DFT results

* MnAlIn (space group Imma): HSE03 (remark: not the ground state) calculated VBM–CBM gap 0.0 eV